compound & space group & system & functional & remark & result \\
\hline
HgCu$_{2}$SiSe$_{2}$S$_{2}$ & Fmm2 & $\mathrm{S_{Se}}$, under the most favorable growth conditions for the defect & r2SCAN with HSE06 band edges & - & formation energy at the VBM for charge state 0 0.09 eV \\
BaSi$_{2}$O$_{2}$N$_{2}$ & Pbcn & $\mathrm{La_{Ba}}$, under the most favorable growth conditions for the defect & r2SCAN with HSE06 band edges & further charges may be stable & formation energy at the VBM for charge state +1 -2.74 eV \\
GaMgF$_{5}$ & C222$_{1}$ & $\mathrm{H_{i}}$, under the most favorable growth conditions for the defect & r2SCAN with HSE06 band edges & - & formation energy at the VBM for charge state +1 -3.64 eV; formation energy at the VBM for charge state 0 3.57 eV; formation energy at the VBM for charge state -1 9.38 eV \\
Nb$_{3}$Sb$_{2}$Te$_{5}$ & I$\bar{4}$3m & $\mathrm{Br_{Te}}$, Wyckoff 12d, x = 0.25, y = 0.5, z = 0, optimal growth conditions for forming this defect & r2SCAN with HSE06 band edges & - & formation energy at the VBM for charge state +1 0.47 eV; formation energy at the VBM for charge state 0 1.65 eV \\
Ti$_{3}$Ba$_{4}$O$_{10}$ & Fmm2 & $\mathrm{C_{O}}$, Wyckoff 8d, x = 0.24, y = 0, z = 0.27, optimal growth conditions for forming this defect & r2SCAN with HSE06 band edges & further charges may be stable & formation energy at the VBM for charge state 0 3.91 eV; formation energy at the VBM for charge state -1 6.67 eV \\
half-Heusler PtTbSb & - & $\mathrm{Sn_{Sb}}$, under the most favorable growth conditions for the defect & r2SCAN with HSE06 band edges & - & formation energy at the VBM for charge state 0 -0.03 eV; formation energy at the VBM for charge state -1 -0.01 eV \\
orthorhombic MgSiN2 & Pna21 & Yb on Mg's site, in the growth that favours it most & r2SCAN with HSE06 band edges & - & formation energy at the VBM for charge state +2 -0.85 eV; formation energy at the VBM for charge state +1 -1.65 eV; formation energy at the VBM for charge state 0 0.96 eV; formation energy at the VBM for charge state -1 6.79 eV; formation energy at the VBM for charge state -2 12.84 eV \\
SnCdCuAgSe$_{4}$ & I$\bar{4}$ & $\mathrm{Fe_{Sn}}$, under the most favorable growth conditions for the defect & r2SCAN+rVV10 with HSE06 band edges & further charges may be stable & formation energy at the VBM for charge state -1 1.00 eV; formation energy at the VBM for charge state -2 2.40 eV \\
Al$_{2}$CaTe$_{4}$ & P4/nbm & $\mathrm{v_{Ca}}$, under the most favorable growth conditions for the defect & r2SCAN+rVV10 with HSE06 band edges & - & formation energy at the VBM for charge state +2 1.72 eV; formation energy at the VBM for charge state +1 1.71 eV; formation energy at the VBM for charge state 0 1.80 eV; formation energy at the VBM for charge state -1 2.35 eV; formation energy at the VBM for charge state -2 2.60 eV \\
TiGe$_{2}$O$_{6}$ & C2/c & $\mathrm{Al_{Ti}}$, under the most favorable growth conditions for the defect & r2SCAN with HSE06 band edges & - & formation energy at the VBM for charge state -1 3.32 eV \\
Zn$_{7}$MgO$_{8}$ & Cm & $\mathrm{Al_{Mg}}$, under the most favorable growth conditions for the defect & r2SCAN with HSE06 band edges & further charges may be stable & formation energy at the VBM for charge state +1 -2.52 eV; formation energy at the VBM for charge state 0 0.25 eV \\
In2(CN2)3 & R-3c & In on N's site, in equilibrium with the phases into which the crystal would decompose & r2SCAN with HSE06 band edges & - & formation energy at the VBM for charge state +4 -3.65 eV; formation energy at the VBM for charge state +3 -2.22 eV; formation energy at the VBM for charge state +2 -1.23 eV; formation energy at the VBM for charge state 0 3.76 eV; formation energy at the VBM for charge state -2 10.57 eV \\